Simulation summary

## Au3Sn2 (P-3m1)
r²SCAN results
EFG V_zz (Sn): 10.4 ×10²¹ V/m²
quadrupole asymmetry parameter for tin: 0.00

## SrCu2GaS4 (I-42m)
r²SCAN results
net magnetic moment μ: 0.00 Bohr magnetons per atom

## Zn2PdO4 (Imma)
r²SCAN results
electron effective mass along c: 0.43 mₑ
m_e*[100]: 0.46 mₑ
electron effective mass along [010]: 0.61 mₑ

## CdHg2In3Sb3O3 (Cm)
r²SCAN results
effective mass of electrons: 0.11 mₑ

## ScSnF5 (C2/c)
r²SCAN results
bulk modulus (K): 13.6 GPa

## K3FeNp2O9 (P-3m1)
r2SCAN shifted to the HSE06 gap results
photon energy hν at the 1 per micron onset of direct absorption: 3.32 eV
calculated onset energy in excess of the band gap E_g: 0.07 eV
photon energy hν at the 10 per micron onset of direct absorption: 3.71 eV
coefficient of direct absorption for 589 nm light: 0.00 per μm
ideal PCE at 0.5 μm absorber thickness (direct transitions only): 2.1 %

## Rb2TaBr5Cl (I4mm)
r2SCAN+rVV10 results
largest magnetic moment from the spin density integrated over an atomic sphere: 0.53 Bohr magnetons

## Zn4S2SeTe (P-4m2)
DD-r2SCANH+SOC results
calculated energy band gap: 2.32 eV

## Lu2Si2O7 (C2/m)
r2SCAN+D3(BJ) results
ε_s: 8.4

## Cr3PdP4 (Pm)
r²SCAN results
average Bader volume of Cr: 9.7 Å³
average Bader volume of Pd: 15.3 Å³
average Bader volume of P: 16.9 Å³

## Y3RhPt2Zn2Sn (Amm2)
r²SCAN results
CIE 1976 lightness: 73
a* value: 3
b*: -2
CIELAB chroma C*: 4

## MgHg2S3 (Imm2), (110) face, outermost layer half a plane of Mg, subsurface S, from the bulk band edges
r2SCAN+rVV10 results
E_vac − E_VBM: 6.31 eV

## sinoite (Si2ON2), 300 K
r²SCAN results
50% quantile of the κ_L-weighted phonon frequency distribution: 121 cm-1
90% quantile of the κ_L-weighted phonon frequency distribution: 321 cm-1

## NH4AlGeO4 (Cc)
r²SCAN results
electron density-of-states effective mass: 0.46 mₑ
hole DOS mass: 5.01 mₑ
smallest vertical gap to the next band up among states near the conduction band edge: 1.73 eV
m*_e along the lightest axis: 0.45 mₑ
electron effective mass in the heaviest direction: 0.47 mₑ
magnitude of the exchange splitting of the conduction band edge: 0.00 eV

## TiVO4 (Cmmm)
r2SCAN+U results
mean net atomic charge of Ti from Bader analysis: 2.42 e
mean net atomic charge of V from Bader analysis: 2.26 e
mean net atomic charge of O from Bader analysis: -1.17 e

## Na5MoO4N (Cmcm)
r²SCAN results
remark: has imaginary modes; without LO-TO splitting
maximum zone-center phonon frequency (no LO-TO splitting): 944 cm-1